DFT results

With r2SCAN meta-GGA, we obtain for AsB3O6 [C2] a linear strain along a (%) per 1% increase in volume of -0.30, a percent change in lattice parameter b per 1% change in volume of 1.09 and a Δc/c (%) per 1% ΔV/V of 0.23.
Calculations on Mg8Au6Al [Pm-3m] with r2SCAN meta-GGA yield an average volume per atom of 18.4 Å³ per atom.
Calculations on GeHoMn [Pnma] with r2SCAN meta-GGA yield an interband ε2 averaged over 800–2500 nm of 24.
Calculations on ordered Hf1.5Ti2.5In [C2] with DFT-LDA (remark: doubtful: it includes the strain energy of another functional's geometry) yield an energy of mixing ΔE_mix (reference states: Ti4In and Hf4In, both in space group Immm) of 17.96 meV atom⁻¹.
With r2SCAN meta-GGA, we obtain for Mo4NbW2 [C2/m] (16 GPa) a d_max from Mo to its first coordination shell of 2.739 Å and a relative volume change of -5.164 %.
With r2SCAN+SOC, we obtain for Pa2S6Sr [P-31m] a spin-splitting energy ΔE (VB) of 0.00 meV, a k-linear spin-splitting coefficient of the valence band of 0.00 eV Å, a CB spin splitting of 0.00 meV and a linear spin-splitting coefficient of the conduction band of 0.00 eV Å.
Calculations on O11Sr3Te4 [P-1] with HSE06 hybrid DFT yield an electronic contribution to the dielectric constant of 3.55, an index of refraction of 1.89, a birefringence of 0.178, a sub-bandgap reflectance of 0.094 and an αel of 33.2 Å³ per formula unit.
With r2SCAN meta-GGA, we obtain for Cu2GeZr [Cmcm] a plasma frequency ωp of 3.35 eV, a root mean square (RMS) electron velocity on the Fermi surface of 4.38 ×10⁵ m/s, an electrical resistivity times electron MFP of 20.8 ×10⁻¹⁶ Ω m², a minimum plasma frequency of 2.91 eV, a largest principal plasma frequency of 3.87 eV and a product of resistivity and electron mean free path along the most favourable axis of 16.4 ×10⁻¹⁶ Ω m².
With AMSET (on r2SCAN's bands), we obtain for K2S5Sn2 [C2/c] a μn (photodiode) of 20.2 cm²/(V s) and a hole drift mobility in the photodiode of 5.4 cm²/(V s).
Calculations on the Vac_Mg^0 defect in B4Mg2Ru5 [Pbam] (Mg-rich limit) with r2SCAN meta-GGA yield an energy of formation of 2.97 eV.
With r2SCAN+rVV10 with HSE06 band edges, we obtain for P21 Te2O5(100) on top of P63/mmc BN(0001) a band offset VBM(film) − VBM(substrate) of -2.36 eV and a band offset CBM(film) − CBM(substrate) of -4.54 eV.
With r2SCAN meta-GGA, we obtain for CsF7Xe [P213] a cesium electric field gradient (Vzz) of 1.07 ×10²¹ V/m², a ηQ(Cs) of 0.00, a magnitude of the Cs quadrupole coupling constant of 0.089 MHz, a highest ν_NQR(Cs) of 0.019 MHz, a xenon electric field gradient (Vzz) of -3.24 ×10²¹ V/m² and a ηQ(Xe) of 0.00.
Calculations on AlCo [P213] with r2SCAN meta-GGA yield a volumetric mass density of 5.94 g/cm3, an E_compound − E_competing phases of 201 meV atom⁻¹, an energy of cohesion of 4.50 eV atom⁻¹ and an electronic DOS g(EF) of 0.54 per eV per atom. In the lab, AlCo (Pm-3m) shows a density of 6.04 g/cm³.
Calculations on IrO6RuSr [P312] with r2SCAN meta-GGA yield a magnetic moment per atom of 0.00 μB/atom.
With HSE06+SOC, we obtain for P4Zn [P41212] a S (undoped, τ ∝ 1/DOS, 900 K) of -243 uV/K.
Calculations on SSeZr [R3m] with rev-vdW-DF2 yield an E_f of -1.37 eV atom⁻¹.
With r2SCAN+SOC, we obtain for free holes in Ag2BGaSe4 [I-4] a peak τ-scaled power factor σS²/τ at 300 K of 25 ×10¹⁰ W/(m K² s), a peak τ-scaled power factor σS²/τ at 600 K of 53 ×10¹⁰ W/(m K² s) and a peak τ-scaled power factor σS²/τ at 900 K of 64 ×10¹⁰ W/(m K² s).
Calculations on the (110) surface of ZrTi4Co [P4/mmm] (6.3 Å film) with PBEsol+DMFT yield a calculated energy gap of 0.00 eV.
With DFT (PBEsol), we obtain for CSnYZr [P63mc] an average DOS within approximately ±0.2 eV of the Fermi level of 0.262 states/eV per atom, a modulus of rigidity (Hill average) of 72.69 GPa, a Young's modulus E in the Hill approximation of 178.8 GPa, an elastic tensor component C11 of 211.7 GPa, an elastic tensor component C12 of 60.26 GPa and an elastic tensor component C13 of 60.59 GPa.
With DFT (PBEsol), we obtain for B3PAsSb [P3m1] (+0.8% uniaxial strain along [0001]) an E_strained − E_unstrained of 0.891 meV atom⁻¹ and a uniaxial stress (tension positive) of 2.499 GPa.
Calculations on the O_F–O_F pair in cubic CaF2 with HSE06 hybrid DFT (remark: the host may rearrange around O_F(+2)) yield an Eb (Fermi level at the host's own trapped hole's level, energy released on pairing) of 2.94 eV.
Calculations on F2MnSn2Te2 [P-4m2] with HSEsol yield a calculated energy gap of 0.90 eV.
With r2SCAN+U, we obtain for MgNiO7P2 [P-1] a ΔE to next VB (same spin) of 0.00 eV.
With r2SCAN+rVV10, we obtain for AuCu2RbS2 [C2/m] an energy offset between the first and second valence bands of 0.08 eV.